Simulation summary

monoclinic WNbGeSi$_{3}$ (Cm, monoclinic) / hybrid DFT (HSE06) / unit-cell volume (Z = 2) 171.5 Å³
monoclinic CsInSe$_{2}$ (C2/c, monoclinic) / DFT-PBEsol / cell volume (16 atoms) 584.9 Å³
monoclinic K$_{6}$TaNbO$_{16}$ (C2, monoclinic) / DFT-PBE / unit cell volume 769.4 Å³ / number of formula units Z 2
tetragonal La$_{4}$Ir$_{3}$Ga$_{16}$ (P4/mmm, tetragonal) / DFT (r2SCAN) / volume of the conventional unit cell 448.0 Å³ / number of atoms in the cell 23 / volume per atom 19.48 Å³
Cu2ZnSnS4 (I-4) / optB86b-vdW / unit cell volume (Z = 2) 320.0 Å³ / volume per atom 20.00 Å³
SrBa2As2 (P-3m1) / SevenNet-0 (machine-learned potential) / cell volume 188.9 Å³ / number of atoms in the cell 5 / volume per atom 37.78 Å³
cubic Ca$_{3}$InTe$_{4}$ (Pm$\bar{3}$m, cubic) / DFT (r2SCAN) / unit-cell volume (8 atoms) 257.2 Å³ / volume per atom 32.15 Å³
cubic NbNiSn (F$\bar{4}$3m, cubic) / DFT (r2SCAN) / cell volume (12 atoms) 213.1 Å³
tetragonal Hf$_{2}$PbAs$_{3}$ (P$\bar{4}$m2, tetragonal) / DFT-PBEsol / conventional cell volume 121.9 Å³ / number of atoms in the cell 6 / volume per atom 20.31 Å³
trigonal WMoS$_{2}$Se$_{2}$ (P3m1, trigonal) / GFN1-xTB (tight binding) (remark: doubtful: it relaxed to a cell whose proportions differ from the given one's by over 8%) / unit cell volume 108.6 Å³ / number of formula units Z 1 / volume per atom 18.11 Å³
Mg2RhAg (P4/mmm) / DFT (r2SCAN) / unit cell volume 64.32 Å³ / number of formula units Z 1
CuAl2-type Cr$_{2}$B / DFT-PBEsol / unit cell volume 109.4 Å³ / number of formula units Z 4
orthorhombic AuAs (Imma, orthorhombic) / DFT-PBEsol / unit cell volume 157.9 Å³ / number of formula units Z 4
tetragonal BaLiTeF (P4/nmm, tetragonal) / DFT (r2SCAN) / unit-cell volume (8 atoms) 198.0 Å³ / volume per atom 24.75 Å³
orthorhombic ZrTiSi$_{4}$ (F222, orthorhombic) / DFT-PBE / unit cell volume 372.0 Å³ / number of formula units Z 4
tetragonal Ta$_{2}$V (P4/mmm, tetragonal) / hybrid DFT (HSE06) / unit cell volume 99.03 Å³ / number of atoms in the cell 6 / volume per atom 16.50 Å³
monoclinic Na$_{2}$AgTl$_{3}$S$_{6}$ (C2/m, monoclinic) / PET-MAD-S 1.6 (machine-learned potential) / conventional cell volume (Z = 2) 520.9 Å³
rhombohedral GeC (R$\bar{3}$m, rhombohedral) / GFN1-xTB (tight binding) / unit cell volume (hexagonal axes, 12 atoms) 155.0 Å³
GeCS4 (I-4) / DFT-PBEsol / volume of the unit cell 228.5 Å³ / number of formula units Z 2 / volume per atom 19.04 Å³
orthorhombic AsTaO$_{4}$ (Cmcm, orthorhombic) / DFT-PBE / cell volume V 334.4 Å³ / number of formula units Z 4
orthorhombic Co$_{2}$Ni$_{3}$Al$_{4}$ (Pmmm, orthorhombic) / PET-OMat-S (machine-learned potential) / cell volume V 130.2 Å³ / number of formula units Z 1
cubic ZrTaNb$_{2}$ (Fm$\bar{3}$m, cubic) / DFT (r2SCAN) / unit cell volume (Z = 4) 304.5 Å³
monoclinic As$_{4}$SeS$_{3}$Br$_{4}$ (Cm, monoclinic) / BEEF-vdW / volume of the conventional unit cell 719.3 Å³ / number of formula units Z 2 / volume per atom 29.97 Å³
α-CaB$_{4}$O$_{7}$ / DFT (r2SCAN) / volume of the conventional unit cell (96 atoms) 949.4 Å³